DFT results

compound	space group	theory	result
In3AlP4	R3m	r2SCAN+D3(BJ)	unit cell volume (hexagonal axes) 576.5 Å³; number of formula units Z 3
FeAl	Pm-3m	HSE	volume of the unit cell (2 atoms) 22.88 Å³; volume per atom 11.44 Å³
C40 TiSi2	-	PET-MAD-S 1.6 (machine-learned potential)	volume of the conventional unit cell 124.7 Å³; number of atoms in the cell 9; volume per atom 13.85 Å³
NiRhSe4	P2/m	r2SCAN+rVV10	conventional cell volume (Z = 1) 112.3 Å³
NbVO5	Ama2	GGA-PBEsol	cell volume 567.2 Å³; number of atoms in the cell 28; volume per atom 20.26 Å³
Ca2LaPt2PdGa3	Amm2	r2SCAN+SOC	unit cell volume 367.7 Å³; number of atoms in the cell 18
MgSnO3	P2_1/m	r2SCAN+rVV10	unit cell volume 135.3 Å³; number of formula units Z 2
KNi2In9	P6/mmm	GGA-PBEsol	cell volume V 281.9 Å³; number of formula units Z 1; volume per atom 23.49 Å³
Sr2GaAl	R3m	r2SCAN+rVV10	volume of the unit cell (hexagonal axes) 420.2 Å³; number of formula units Z 3
zinc-blende InSb	F-43m	PET-OMat-S (machine-learned potential)	volume of the unit cell 291.9 Å³; number of formula units Z 4; volume per atom 36.49 Å³
ScCd2	P6/mmm	BEEF-vdW	volume of the conventional unit cell (Z = 1) 67.70 Å³
C11H13N5	P-1	r2SCAN+rVV10	unit cell volume 540.0 Å³; number of formula units Z 2